First-principles data

Rb4BrF3 (Pm-3m, No. 221) | revPBE (remark: doubtful: the cell and its end members may not have kept one structure) | energy of mixing from RbF and RbBr in the Fm-3m structure 144.5 meV/atom